Fe3CoPdMn (P3m1) by LDA (remark: another spin order may be lower) => total magnetic moment 12.89 μB/formula unit
Fe3Pt (I4/mmm) by r2SCAN => magnetic moment 9.34 μB per formula unit
tetragonal SrRhAg2F8 (No. 119) by r2SCAN (remark: another spin order may be lower) => magnetic moment 1.00 μB per formula unit
orthorhombic Ti7MoN8 (No. 38) by r2SCAN => magnetic moment 0.00 μB per formula unit